First-principles data

PET-OMat-S (machine-learned potential) gives Ti2Si3C3Sn2 [P3m1, #156] a cell volume of 155.7 Å³, a number of atoms in the cell of 10 and a volume per atom of 15.57 Å³. LDA gives LuFeTe3 [Pm-3m, #221] (remark: doubtful) a unit cell volume of 123.7 Å³ and a number of atoms in the cell of 5. LDA predicts that AlSeCl [P3m1, #156] has a cell volume of 73.51 Å³, a number of atoms in the cell of 3 and a volume per atom of 24.50 Å³. PBEsol predicts that CaS3 [Aea2, #41] has a volume of the conventional unit cell (16 atoms) of 340.3 Å³.